orthorhombic SrH2(001) with a trigonal IrGe4(10-10) overlayer; r²SCAN+rVV10 with HSE06 band edges (remark: this method failed a lab check: a barrier's change between two metals on one substrate); electron barrier 1.45 eV; hole barrier 2.76 eV
hexagonal TiAgZn4 in P6/mmm; r²SCAN; permittivity at 633 nm (ε1) 1.6; permittivity at 633 nm (ε2) 14
monoclinic Ba2Ca3Pt2 in C2/m; r²SCAN; mean Bader basin volume (Ba) 36.2 Å³; mean Bader basin volume (Ca) 23.7 Å³; mean Bader basin volume (Pt) 47.8 Å³
cubic Er4Rh7Sb6 in Im-3m; r²SCAN; permittivity at 633 nm (ε1) 1.5; permittivity at 633 nm (ε2) 22